Simulation summary

Calculations on Pu2Pt2In (space group P4/mbm) with r²SCAN yield a cell volume of 227.9 Å³ and a number of formula units Z of 2.
Calculations on YB6 (space group Pm-3m) with GGA-PBE yield a conventional cell volume (Z = 1) of 68.81 Å³ and a volume per atom of 9.831 Å³.
Calculations on Li7F (space group P4/nmm) with r2SCAN+rVV10 yield a cell volume V (Z = 2) of 274.6 Å³ and a volume per atom of 17.16 Å³.
Calculations on WAl (space group P4/mmm) with MACE-MPA-0 (machine-learned potential) yield a cell volume V of 30.77 Å³ and a number of formula units Z of 1.
With r2SCAN+rVV10, we obtain for BaLu2Se4 (space group Pnma) a conventional cell volume of 768.3 Å³, a number of atoms in the cell of 28 and a volume per atom of 27.44 Å³.
With r2SCAN+SOC, we obtain for YAu3B2 (space group P6/mmm) a unit cell volume of 92.38 Å³, a number of atoms in the cell of 6 and a volume per atom of 15.40 Å³.
Calculations on NaAlSBr2 (space group Ima2) with r²SCAN yield a cell volume V (Z = 4) of 559.4 Å³.
Calculations on Pb4SSe2Te (space group R3m) with r2SCAN+rVV10+SOC yield a unit cell volume (hexagonal axes) of 703.2 Å³ and a number of formula units Z of 3.
Calculations on LaCu (space group Pm-3m) with r2SCAN+rVV10 yield a volume of the conventional unit cell (2 atoms) of 47.74 Å³ and a volume per atom of 23.87 Å³.
With CHGNet 0.3.0 (machine-learned potential), we obtain for MgCd5S6 (space group Cm) a unit cell volume of 616.4 Å³, a number of atoms in the cell of 24 and a volume per atom of 25.68 Å³.
Calculations on CuCrF5 (space group C2/c) with r2SCAN+U yield a conventional cell volume (Z = 4) of 338.2 Å³.
With optB86b-vdW, we obtain for TaWB (space group Cmcm) a cell volume (12 atoms) of 153.9 Å³.
Calculations on Ba2ZrTiO6 (space group P4mm) with LDA yield a unit-cell volume of 133.2 Å³ and a number of formula units Z of 1.
With r²SCAN, we obtain for Cs2Au2TiS4 (space group C222) a cell volume V of 494.3 Å³, a number of atoms in the cell of 18 and a volume per atom of 27.46 Å³.
With r²SCAN, we obtain for BaLu2O4 (space group Cmcm) a cell volume V (28 atoms) of 419.9 Å³ and a volume per atom of 15.00 Å³.
With r2SCAN+U, we obtain for ZnMnO2 (space group Pna21) a unit cell volume (16 atoms) of 201.1 Å³.
Calculations on Mg3S2Se (space group P-6m2) with GGA-PBEsol yield a volume of the conventional unit cell of 111.5 Å³ and a number of atoms in the cell of 6.
Calculations on Bi4Co2O9 (space group P1) with r²SCAN yield a unit cell volume of 702.0 Å³ and a number of formula units Z of 3.
Calculations on CaPdTe (space group P-6m2) with vdW-DF3-opt1 yield a cell volume V (3 atoms) of 72.17 Å³.
With AM05, we obtain for ScCuRhSi2 (space group I-4m2) a cell volume (10 atoms) of 146.7 Å³.
With MACE-MPA-0 (machine-learned potential), we obtain for TiGeSi (space group Imm2) (remark: doubtful: it relaxed to a cell whose proportions differ from the given one's by over 8%) a unit cell volume of 91.75 Å³ and a number of atoms in the cell of 6.
With vdW-DF, we obtain for bcc Rb a unit cell volume (2 atoms) of 151.1 Å³.
With r²SCAN, we obtain for HfCo3B2 (space group R-3m) a unit-cell volume (hexagonal axes) of 535.7 Å³, a number of atoms in the cell of 54 and a volume per atom of 9.920 Å³.
With GGA-PBE, we obtain for Tl2SnS3 (space group Cmcm) a unit cell volume of 711.1 Å³ and a number of atoms in the cell of 24.
Calculations on Zr2AlC MAX phase with rev-vdW-DF2 yield a unit-cell volume (8 atoms) of 138.3 Å³.
With r²SCAN, we obtain for Y2Rh3PtSi4 (space group Ibam) a unit-cell volume of 655.2 Å³, a number of formula units Z of 4 and a volume per atom of 16.38 Å³.
Calculations on Hf2SiGeO8 (space group I-4m2) with r²SCAN yield a unit cell volume of 266.6 Å³, a number of formula units Z of 2 and a volume per atom of 11.11 Å³.
With GGA-PBEsol, we obtain for Hg2Be2SeTe3 (space group P3m1) a cell volume (8 atoms) of 213.7 Å³.
With r²SCAN, we obtain for Rh2Al5 (space group P63/mmc) a unit-cell volume (Z = 4) of 423.4 Å³.
Calculations on Ra2BaSr3Se6 (space group Cm) with HSE yield a unit-cell volume of 831.5 Å³ and a number of atoms in the cell of 24.
Calculations on In2S3 (space group Imm2) with GGA-PBE yield a volume of the unit cell of 280.2 Å³, a number of formula units Z of 2 and a volume per atom of 28.02 Å³.
With HSEsol, we obtain for LaPa7O19 (space group R3m) a unit cell volume (hexagonal axes) of 1080 Å³, a number of atoms in the cell of 81 and a volume per atom of 13.33 Å³.